Simulation summary

Crystal & Symmetry & Functional & avg. distance from Pt to its 10 NNs [Å] \\
\hline
PdPtSn2 & Pmn21 & DFT (r2SCAN) & 2.910 \\